Formula, Space group, Theory, Result
NbZrTaO6, P3m1, PBE, conventional cell volume (9 atoms) 96.50 Å³
S4 Si1 Y5, I4/m, PET-OMAD-S (machine-learned potential), unit cell volume 422.8 Å³; number of formula units Z 2